crystal	space group	case	functional	result
trigonal BaNiTeO6	No. 149	element: Li	r2SCAN+U	mean binding energy of Li in the voids 3.68 eV per atom; mean voltage on filling with Li 3.68 V; swelling on filling with Li 6.8 %; energy above rivals once filled with Li 13 meV per atom; mean voltage of filling it with Li 3.68 V
monoclinic Cu2Cr2O7Cl2	No. 5	element: Li	r2SCAN	mean binding energy of Li in the voids 3.62 eV per atom; mean voltage on filling with Li 3.62 V; swelling on filling with Li 4.2 %; energy above rivals once filled with Li 55 meV per atom; mean voltage of filling it with Li 3.62 V
tetragonal MnF4	No. 121	element: Li	r2SCAN+U	mean binding energy of Li in the voids 5.77 eV per atom; mean voltage on filling with Li 5.77 V; swelling on filling with Li 0.7 %; Li atoms taken up per formula unit 0.5; energy above rivals once filled with Li 25 meV per atom